Computed values

1. Co₅Ga (C2/m): DFT (r2SCAN) transport spin polarization (negative if minority spins dominate) 69 %, minimum plasma frequency over all directions 5.10 eV, ħω_p (largest principal component) 5.95 eV, resistivity–MFP product 9.2 10⁻¹⁶ Ω m², ρλ along the best axis 7.5 10⁻¹⁶ Ω m², ρ × λ (worst-case axis) 11.7 10⁻¹⁶ Ω m²
2. ClF₂Ge (I4/mcm): r2SCAN+rVV10 transport spin polarization (negative if minority spins dominate) 0.00 %, RMS Fermi velocity vF,rms 9.37 10⁵ m/s, minimum plasma frequency over all directions 2.73 eV, resistivity–MFP product 27.3 10⁻¹⁶ Ω m², ρλ along the best axis 13.7 10⁻¹⁶ Ω m², ρ × λ (worst-case axis) 54.5 10⁻¹⁶ Ω m²